According to r2SCAN, Cu2GaSiPS3 [Pmn21] has an energy relative to competing phases of 53 meV per atom.
At the SevenNet-0+D3(BJ) (machine-learned potential) level, BiI2LaO2 [P4mm] shows a bulk modulus K of 32 GPa.